First-principles data

[r2SCAN shifted to the HSE06 gap] MgSeO3·2H2O in P2_1/c, monoclinic: direct absorption onset at α = 1 μm⁻¹ = 6.48 eV, calculated blueshift of the absorption onset from the bandgap = 0.10 eV, direct absorption onset at α = 10 μm⁻¹ = 6.59 eV, direct contribution to the absorption coefficient at 589 nm = 0.00 per μm, theoretical maximum power conversion efficiency of a 0.5 μm thick solar cell from direct absorption = 0.0 %
[r2SCAN+U shifted to the HSE06 gap] KTiVF6 in C2/c, monoclinic: direct absorption onset at α = 1 μm⁻¹ = 2.86 eV, calculated blueshift of the absorption onset from the bandgap = 0.02 eV, direct absorption onset at α = 10 μm⁻¹ = 2.91 eV, direct contribution to the absorption coefficient at 589 nm = 0.00 per μm, theoretical maximum power conversion efficiency of a 0.5 μm thick solar cell from direct absorption = 2.1 %